## Ca2PdBr2 (P-3m1, no. 164)
optB86b-vdW results
remark: the crystal is unstable
energy to give off solid Br: 2.22 eV per Br atom